First-principles data

Compound; Symmetry; System; Functional; Remark; Result
ScTi5N4; C2/m; (100) surface, Ti-terminated, with TiN beneath and, on the other side, ScTiN2-terminated, with Ti beneath; DFT-r2SCAN; -; "mean surface energy 1.70 J/m²; mean tensile surface stress averaged over directions 3.5 N/m"
Ge→In substitution at the TiGe2(010)/Ge(001) junction interface; -; 1.24×10¹⁴ per cm²; DFT-r2SCAN; "the Fermi level reaches a band edge; an idealized interface; this method failed its lab check"; "electron barrier 0.38 eV; hole barrier -0.03 eV"
PtSSe on SiH; -; -; HSE06 with r2SCAN's spin-orbit shift; -; "theoretical lower sheet's gap 2.907 eV; theoretical upper sheet's gap 2.111 eV"
AgAmBr6; C2/m; -; DFT-HSE06; -; theoretical least direct gap 0.55 eV
CeCu6O8I; Fm-3m; -; DFT-r2SCAN; -; "sizes of spin moments (with spin-orbit coupling, Cu) 0.48 μB; net spin moment (with spin-orbit coupling) 1.00 μB per formula unit"
HfTi4Cu; P4/mmm; -; DFT-r2SCAN; -; states at the Fermi level 0.95 per eV per atom
C20H15OPS2; P-1; -; r2SCAN+rVV10; -; "energy above hull 188 meV/atom; cohesive energy 5.20 eV/atom; density 1.49 g/cm³"
MgCaTe2; P4/mmm; -; GLLB-SC; -; hole mass (harmonic mean over directions) 0.343 m_e
a-SiO2–ZrO2–B2O3 (62.6 mol% SiO2, 25.7 mol% ZrO2, 11.7 mol% B2O3); -; -; r2SCAN+rVV10; a learned potential made the glass; density 2.84 g/cm³
SrPt2O6; P-31m; at 300 K; DFT-r2SCAN; -; "median free path (heat carriers) 24 nm; median speed (heat carriers) 2.2 km/s; median lifetime (heat carriers) 11 ps"
CaSe2O5; Pbcn; -; DFT-r2SCAN; -; mean electron mass 1.30 electron masses
K3AgCl4; Cmmm; -; optB88-vdW; -; volume 27.6 Å³ per atom